Formula & Symmetry & System & Theory & Result \\
\hline
C₆H₅O₄N₃ & P1̄ & (100) facet & r2SCAN+rVV10 & surface energy 0.14 J/m2 \\
barium telluride BaTe₃ & P4̄2₁m & temperature: 600, bands: hse06, carriers: holes, doping: 19 & strained cells' stresses (r2SCAN+rVV10) & longitudinal modulus used as AMSET input 55 GPa \\
marcasite-type OsP2 & Pnnm & - & r²SCAN & bulk modulus B 223 GPa \\
potassium chromium sulfide KCrS₂ & R3m & Oᵢ⁰, 28-atom cell & PBEsol+DMFT & largest long-lived d-shell local moment in the paramagnetic state 3.174 μB; largest instantaneous d-shell magnetic moment 3.375 μB \\
C4H14Cl2NO8Sm & P21 & - & r2SCAN+rVV10 & B/G 2.39; P-wave velocity VP 4.04 km s⁻¹; vt 2.09 km s⁻¹; mean sound velocity vm 2.34 km s⁻¹; θD 323 K; theoretical minimum κL 0.98 W m-1 K-1 \\
calcium magnesium selenide Ca₃MgSe₄ & P4/mmm & - & r2SCAN+rVV10 & minimum Mg–Se interatomic distance 2.78 angstrom; minimum Ca–Se interatomic distance 2.84 angstrom \\
Bi2 O2 S1 & P3̄m1 & - & r2SCAN shifted to the HSE06 gap & no(589 nm) 3.30; n (E ∥ c, λ = 589 nm) 3.34 \\
intermetallic CrFe₄Co & P4/mmm & - & r2SCAN with spin–orbit coupling & orbital magnetic moment of cobalt with spins along c 0.061 μB; orbital contribution to the Co magnetic moment with spins oriented along the a axis 0.063 μB \\
hexagonal ThNi₂ (0001) grown on monoclinic scandium tantalate (010) & - & - & r2SCAN+rVV10 & minimum distance across the interface d_min 1.90 angstrom \\
RhTe6Cl3 & R-3c & - & r2SCAN+rVV10 & minimum Rh–Te interatomic distance 2.67 angstrom; minimum Te–Cl interatomic distance 2.81 angstrom \\
mercury cadmium telluride HgCdTe₂ & Pmn2₁ & V_Hg, in the growth that favours it most & r2SCAN+rVV10 with HSE06 band edges & formation energy with the Fermi level at midgap 1.08 eV \\
intermetallic NbW₄Mo & Amm2 & - & rSCAN & near-Fermi-level density of states (DOS, window half-width ≈ 0.4 eV) 0.422 states/eV per atom \\